Formula & Symmetry & Case & Functional & Remark & Result \\
\hline
rhombohedral Mg3TeO6 & R-3 & (11-20)-oriented surface & HSE06, as a correction to r2SCAN+rVV10 & about 0.6 eV more on a face of like energy & surface ionization energy (HSE06) 6.89 eV; depth of the HSE06 conduction band minimum below the vacuum level 1.66 eV \\
Rb2ZnGeTe4 & I-42m & (110) surface & HSE06, as a correction to r2SCAN+rVV10 & about 2.6 eV more on a face of like energy & surface ionization energy (HSE06) 3.24 eV; HSE06 electron affinity of the most stable surface 2.12 eV \\